NaSr$_{2}$InBr$_{6}$ (sodium strontium indium bromide) (#146)
functional: DFT (PBEsol)
unit cell volume (hexagonal axes, Z = 3): 1063 Å³

Cu2Zn3 (Fdd2)
functional: DFT (r2SCAN)
unit cell volume (40 atoms): 511.6 Å³

Ir3PtNi2 (P3m1)
functional: DFT-LDA
unit cell volume: 77.99 Å³
number of atoms in the cell: 6
volume per atom: 13.00 Å³

ErPdAs (erbium palladium arsenide) (#62)
functional: DFT (r2SCAN)
unit cell volume (12 atoms): 224.5 Å³
volume per atom: 18.71 Å³